{"compound": "C16H13BrOS", "space_group": "No. 9", "method": "r²SCAN+rVV10 shifted to the HSE06 gap", "refractive index at 589 nm (along b)": 1.64, "refractive index at 589 nm (at 14° from c)": 1.96, "refractive index at 589 nm (at 14° from a)": 2.77}
{"compound": "Al2SrTe4", "space_group": "No. 87", "method": "r²SCAN+rVV10 shifted to the HSE06 gap", "refractive index at 589 nm (across c)": 2.72, "refractive index at 589 nm (along c)": 2.96}
{"compound": "Tl4UO11C3", "space_group": "No. 15", "method": "r²SCAN shifted to the HSE06 gap", "refractive index at 589 nm (at 44° from a)": 1.87, "refractive index at 589 nm (along b)": 1.97, "refractive index at 589 nm (at 39° from c)": 1.98}
{"compound": "AuBiS2", "space_group": "No. 1", "method": "r²SCAN shifted to the HSE06 gap + SOC", "refractive index at 589 nm (at 22° from b)": 4.02, "refractive index at 589 nm (at 13° from c)": 4.34, "refractive index at 589 nm (at 13° from a)": 4.55}
{"compound": "MgMn2Fe2P4O16", "space_group": "No. 1", "method": "r²SCAN+U shifted to the HSE06 gap", "refractive index at 589 nm (at 39° from a)": 1.69, "refractive index at 589 nm (at 34° from b)": 1.80, "refractive index at 589 nm (at 42° from c)": 1.84}
{"compound": "Cd2Ge2AsP3", "space_group": "No. 5", "method": "r²SCAN shifted to the HSE06 gap", "refractive index at 589 nm (at 4° from c)": 3.95, "refractive index at 589 nm (along b)": 3.96, "refractive index at 589 nm (nearly perpendicular to the bc plane)": 4.02}
{"compound": "BaPTe3", "space_group": "No. 14", "method": "r²SCAN+rVV10 shifted to the HSE06 gap", "refractive index at 589 nm (along b)": 3.49, "refractive index at 589 nm (at 8° from a)": 3.67, "refractive index at 589 nm (nearly perpendicular to the ab plane)": 3.89}
{"compound": "LaB2O4F", "space_group": "No. 61", "method": "r²SCAN shifted to the HSE06 gap", "refractive index at 589 nm (along a)": 1.62, "refractive index at 589 nm (along b)": 1.69, "refractive index at 589 nm (along c)": 1.70}
{"compound": "Mg3MnO4", "space_group": "Pmmm", "method": "r²SCAN+U shifted to the HSE06 gap", "refractive index at 589 nm (along a)": 1.81, "refractive index at 589 nm (along b)": 1.83, "refractive index at 589 nm (along c)": 1.82}
{"compound": "GaNaK2Br4", "space_group": "No. 10", "method": "r²SCAN+rVV10 shifted to the HSE06 gap", "refractive index at 589 nm (nearly perpendicular to the bc plane)": 1.85, "refractive index at 589 nm (along b)": 1.86, "refractive index at 589 nm (at 7° from c)": 1.87}
{"compound": "Nb3Sr2TlO10", "space_group": "No. 123", "method": "r²SCAN shifted to the HSE06 gap", "refractive index at 589 nm (across c)": 2.16, "refractive index at 589 nm (along c)": 2.20}
{"compound": "Al5AgSe8", "space_group": "No. 111", "method": "r²SCAN+rVV10 shifted to the HSE06 gap", "refractive index at 589 nm (across c)": 2.51, "refractive index at 589 nm (along c)": 2.55}